According to the RPA on the volume (on r2SCAN's orbitals), Mg2CdSe3 (Cc) has a volume by the RPA of 26.88 Å³ per atom.